Calculations on I4/mcm Ni2B(101) on P-3m1 HfSe2(0001) with r2SCAN+rVV10 (remark: this method failed a lab check: work of separation) yield a work of separation of 1.15 J/m².
With r2SCAN+rVV10, we obtain for rhombohedral Al2O3 (0001)/CsF (110) a work of separation of 1.49 J/m², a shortest distance across of 1.73 Å and an interface dipole of 2.17 eV.
Calculations on rhombohedral InSe (0001)/c-BN (110) with r2SCAN+rVV10 yield a work of separation of 0.341 J/m², a shortest distance across of 3.17 Å and an interface dipole of -0.180 eV.
Calculations on I4/mcm RbN3(112) on I-42d CuGaTe2(110) with r2SCAN+rVV10 yield a work of separation of 0.435 J/m², a shortest distance across of 2.08 Å and an interface dipole of -2.15 eV.